DFT results

* zinc-blende InP (space group F-43m): vdW-DF2 volume of the unit cell 227.8 Å³, number of formula units Z 4